DFT results

the cubic ZnS(110)/triclinic HfZrO4(001) [baddeleyite (001)] interface, fit 2 was studied in r2SCAN+rVV10 with HSE06 band edges, where its E_v(ZnS) - E_v(HfZrO4) equals 1.80 eV and its E_c(ZnS) - E_c(HfZrO4) equals -0.161 eV.
the tetragonal ZnGeP2(100)/chalcopyrite CaGeN2(001) interface was studied in r2SCAN+rVV10 with HSE06 band edges, where its E_v(ZnGeP2) - E_v(CaGeN2) equals 1.36 eV and its E_c(ZnGeP2) - E_c(CaGeN2) equals -0.781 eV.
Within hybrid DFT (HSE06), P-4m2 AlInP2(100) [zincblende (110)] on P-4m2 AlInAs2(100) [zincblende (110)] (remark: not checked against measurements) is found to have an E_v(AlInP2) - E_v(AlInAs2) of -0.57 eV and an E_c(AlInP2) - E_c(AlInAs2) of 0.21 eV.
the orthorhombic SrCaGe(100)/monoclinic ZnWO4(010) interface was studied in r2SCAN+rVV10 with HSE06 band edges, where its E_v(SrCaGe) - E_v(ZnWO4) equals 3.84 eV and its E_c(SrCaGe) - E_c(ZnWO4) equals 0.344 eV.
the orthorhombic La3TaO7(001)/perovskite CaSnO3(001) interface was studied in r2SCAN+rVV10 with HSE06 band edges, where its E_v(La3TaO7) - E_v(CaSnO3) equals 0.456 eV and its E_c(La3TaO7) - E_c(CaSnO3) equals 1.18 eV.
Within r2SCAN+rVV10 with HSE06 band edges, the orthorhombic LaFeO3(110)/rhombohedral NaBiO3(0001) interface is found to have an E_v(LaFeO3) - E_v(NaBiO3) of 1.71 eV and an E_c(LaFeO3) - E_c(NaBiO3) of 2.73 eV.
the tetragonal ZnSnAs2(110)/cubic ZnSe(110) interface was studied in hybrid DFT (HSE06) (remark: not checked against measurements), where its E_v(ZnSnAs2) - E_v(ZnSe) equals 1.03 eV and its E_c(ZnSnAs2) - E_c(ZnSe) equals -0.65 eV.
the orthorhombic V2MoO8(010)/Ruddlesden-Popper Ca3Ti2O7(100) interface was studied in r2SCAN+rVV10 with HSE06 band edges, where its E_v(V2MoO8) - E_v(Ca3Ti2O7) equals 0.66 eV and its E_c(V2MoO8) - E_c(Ca3Ti2O7) equals -1.42 eV.
the hexagonal Na3P(0001)/rhombohedral TlBiS2(0001) interface was studied in r2SCAN+rVV10 with HSE06 band edges, where its E_v(Na3P) - E_v(TlBiS2) equals 0.29 eV.
Fm-3m RbF(100) on Aem2 Bi2TeO5(100) was studied in r2SCAN+rVV10 with HSE06 band edges, where its E_v(RbF) - E_v(Bi2TeO5) equals -2.00 eV and its E_c(RbF) - E_c(Bi2TeO5) equals 2.65 eV.
P-3m1 La2O3(0001) on Fm-3m Mg2Sn(110) was studied in r2SCAN+rVV10 with HSE06 band edges, where its E_v(La2O3) - E_v(Mg2Sn) equals -3.93 eV and its E_c(La2O3) - E_c(Mg2Sn) equals 1.30 eV.
Within r2SCAN+rVV10 with HSE06 band edges, the orthorhombic Al2TiO5(010)/cubic GaAs(110) interface is found to have an E_v(Al2TiO5) - E_v(GaAs) of -3.70 eV and an E_c(Al2TiO5) - E_c(GaAs) of -0.285 eV.